tetragonal Ag$_2$La$_2$Sr (P4/mbm) | r2SCAN | bulk resistivity times mean free path along the axis where the product is largest 21.5 ×10⁻¹⁶ Ω m²
orthorhombic Au$_3$Ba$_6$F (Cmc2$_1$) | r2SCAN | bulk resistivity times mean free path along the axis where the product is largest 53.6 ×10⁻¹⁶ Ω m²
hexagonal GeMgNi$_2$ (P6$_3$/mmc) | r2SCAN | bulk resistivity times mean free path along the axis where the product is largest 12.2 ×10⁻¹⁶ Ω m²
hexagonal C$_2$Hf$_4$InS (P$\bar{6}$m2) | r2SCAN | bulk resistivity times mean free path along the axis where the product is largest 75.4 ×10⁻¹⁶ Ω m²
hexagonal AgLaPd (P$\bar{6}$2m) | r2SCAN | bulk resistivity times mean free path along the axis where the product is largest 20.0 ×10⁻¹⁶ Ω m²
Pt2TaGa (P4/mmm) | r2SCAN | bulk resistivity times mean free path along the axis where the product is largest 9.35 ×10⁻¹⁶ Ω m²
tetragonal MgMoNi$_6$ (P4/mmm) | r2SCAN | bulk resistivity times mean free path along the axis where the product is largest 46.5 ×10⁻¹⁶ Ω m²
orthorhombic Al$_2$B$_2$Sc$_3$ (Cmmm) | r2SCAN | bulk resistivity times mean free path along the axis where the product is largest 73.4 ×10⁻¹⁶ Ω m²